DFT results

[HSE06 hybrid DFT] YPb2SbO6 [C2/m, monoclinic], neutral vacancy on the Sb sublattice (VSb), relative to the pure elements, supercell of 40 atoms (remark: doubtful: it includes the strain energy of another functional's geometry): formation enthalpy = 11.30 eV
[r²SCAN with HSE06 band edges] CaGe4O9 [C2, monoclinic], vacancy on the O sublattice (VO), crystallographic site 4c, frac. coords. [0.22, 0.67, 0.4] (remark: further charges may be stable): (0/2+) level relative to the valence band maximum = 3.04 eV, (0/2+) level's depth below the conduction band minimum = 2.12 eV
[r²SCAN+rVV10] Tl2BiAuBr6 [P1, triclinic]: me* at 18° from the (100) plane normal = 0.55 m₀, electron effective mass me* (8° off the b-axis) = 0.94 m₀, electron mass 20° off the [1−1−1] direction = 1.7 m₀
[r2SCAN meta-GGA] CaAsP2 [P-1, triclinic]: 44 component of the elastic stiffness tensor in Voigt notation = 31.1 GPa, 55 component of the elastic stiffness tensor in Voigt notation = 36.5 GPa, 66 component of the elastic stiffness tensor in Voigt notation = 38.4 GPa, 14 component of the elastic stiffness tensor in Voigt notation = 4.1 GPa, 15 component of the elastic stiffness tensor in Voigt notation = -4.4 GPa, 16 component of the elastic stiffness tensor in Voigt notation = -10.3 GPa
[HSE06 hybrid DFT] CaPtGa [P-6m2, hexagonal], (11-20) facet, 8.6 Å slab (remark: doubtful: it includes the strain energy of another functional's geometry): surface energy γ = 0.99 J m-2
[optB88-vdW] Pt5In [C2/m, monoclinic]: density of states within about 0.4 eV of the Fermi energy = 0.914 states/eV per atom
[r2SCAN meta-GGA] BaB12H12 [P31c, trigonal], (11-20) facet, terminated by half a plane of H over half a plane of H, half a plane of H, B, BH, B, half a plane of H and B, from the bulk band edges: CBM depth below vacuum = 1.70 eV
[r2SCAN meta-GGA] GaInAsSb [P3m1]: volume per atom = 28.7 Å³ per atom
[r2SCAN meta-GGA] MnIr4Al3 [I4/mmm, tetragonal]: DOS at the Fermi level (SOC included) = 0.17 per eV per atom, cohesive energy including spin-orbit coupling = 5.83 eV/atom
[HSE06 hybrid DFT] Na3TeO3F3 [R3, rhombohedral], 12 GPa (remark: doubtful: two programs disagree under PBEsol): c lattice constant = 13.25 angstrom, shortest F–neighbor distance in the first coordination shell = 1.984 angstrom, distance from F to its farthest first-shell neighbor = 1.984 angstrom
[r²SCAN+rVV10] glassy Si0.54K0.3Na0.16O1.31 (remark: a learned potential made the glass; the cells have voids; this method failed its lab check; its conductivities tend to be low): Allen–Feldman thermal conductivity κAF at T = 100 K = 0.362 W/m·K, Allen–Feldman thermal conductivity κAF at T = 150 K = 0.458 W/m·K, Allen–Feldman thermal conductivity κAF at T = 200 K = 0.520 W/m·K, Allen–Feldman thermal conductivity κAF at T = 250 K = 0.564 W/m·K, Allen–Feldman thermal conductivity κAF at T = 400 K = 0.643 W/m·K, Allen–Feldman thermal conductivity κAF at T = 500 K = 0.673 W/m·K
[r2SCAN meta-GGA] Sc4Zn [I4/mmm, tetragonal]: real part of the relative permittivity at 633 nm = -0.15, imaginary part of the dielectric constant at a wavelength of 633 nm = 13
[r2SCAN meta-GGA] L12 FePd3: maximum local moment m_max = 3.57 μB, μ0M = 0.90 T, spin polarization ratio at the Fermi energy (absolute value) = 48 %, min(E_non-FM) − EFM = 87 meV per magnetic atom; vs measured: ordered moment = 2.7 μB (Cu3Au type, for Fe), saturation moment per atom = 1.06 μB (Cu3Au type, 300 K)
[r2SCAN meta-GGA] Ni5Al2Ge [I4/mmm, tetragonal] (remark: metallic, and in good metals electrons carry most of the heat): Pugh ratio (K/G) = 2.65, longitudinal elastic wave velocity (vl) = 6.12 km/s, transverse acoustic velocity = 3.06 km/s, mean sound velocity vm = 3.44 km/s, characteristic Debye temperature Θ = 454 K, minimum lattice thermal conductivity = 1.3 W/m·K
[r2SCAN meta-GGA] Ta3CrAl2C2 [P3m1]: DOS at the Fermi level (SOC included) = 0.34 per eV per atom, cohesive energy including spin-orbit coupling = 6.51 eV/atom
[r2SCAN meta-GGA] Pt2ZnAl2 [P4/mbm, tetragonal]: hyperbolic bandwidth = 0.00 eV, mean imaginary dielectric constant ε₂ due to interband transitions at wavelengths of 800 to 2500 nm = 36
[optB88-vdW] NbRu3Si4 [R3, rhombohedral] (remark: doubtful: it includes the strain energy of another functional's geometry): enthalpy of formation = -0.42 eV/atom
[HSE06 + spin-orbit coupling] SnTeSe4 [P2/m]: σ/τ (undoped, 300 K) = 0.030 ×10¹⁸ per Ω m s, σ/τ (undoped, 600 K) = 0.73 ×10¹⁸ per Ω m s, σ/τ (undoped, 900 K) = 2.6 ×10¹⁸ per Ω m s
[DFT (PBEsol)] Ta3W2Fe [P4/mmm], Os substituting for Fe, 1 in 4: density of states within about 0.4 eV of the Fermi energy = 0.637 states/eV per atom, spin polarization P close to the Fermi level = 16.82 %, total spin magnetic moment of the cell = 1.977 μB, largest atomic spin magnetic moment = 1.070 μB
[HSE12s] LiScAgAl [F-43m, cubic]: lowest optical-branch frequency at the BZ center (negative for an imaginary mode) = 178.9 cm⁻¹
[r²SCAN+rVV10] Pb2Bi2Se5 [P-3m1, trigonal]: average volume of lead atoms by Bader partitioning = 25.2 Å3, average volume of bismuth atoms by Bader partitioning = 24.7 Å3, average volume of selenium atoms by Bader partitioning = 32.2 Å3
[r2SCAN meta-GGA] GdAlCO [R-3m, rhombohedral]: hole effective mass in the ab plane = 0.36 m₀, effective mass of holes in the c direction = 37 m₀
[r²SCAN+DMFT at 600 K with a fixed double counting] Ta6Co6Si [R-3m], double counting: fixed, bands: r2scan, kelvin: 600: share of the density of states projected onto magnetic ions at the poorer gap edge in dynamical mean-field theory (0 if there is no gap or a wide band sets it) = 0.00 %
[HSE06 hybrid DFT] TiCoNiGa [F-43m]: calculated energy gap for one spin direction = 1.28 eV